Computed values

| formula | space group | method | plasma energy in r2SCAN [eV] |
|---|---|---|---|
| RbAgSn | I4/mmm, #139 | the bands' velocities (r2SCAN, with PBEsol's spin-orbit correction) | 3.20 |